{"formula": "MgC2S2O6F6", "sg": "R-3", "case": "holes", "xc": "r2SCAN + spin-orbit coupling", "remark": "The holes are so heavy that they may hop rather than move in bands, which the calculation assumes", "S at carrier concentration 1e+18 cm⁻³ and T = 600 K [μV/K]": 879, "S at carrier concentration 1e+19 cm⁻³ and T = 600 K [μV/K]": 680, "S at carrier concentration 1e+20 cm⁻³ and T = 600 K [μV/K]": 482, "S at carrier concentration 1e+21 cm⁻³ and T = 600 K [μV/K]": 281}
{"formula": "BaAg2SiSe4", "sg": "I-42m", "xc": "GGA-PBEsol", "formation energy from the elements [eV/atom]": -0.75}
{"formula": "CoV₂F₉", "sg": "P3̄m1", "case": "(022̄1) surface plane", "xc": "r²SCAN", "vacuum work function [eV]": 6.31}
{"formula": "BiInTe", "sg": "P-3m1", "case": "(0001) surface", "xc": "r²SCAN", "specific surface energy [J m⁻²]": 0.05}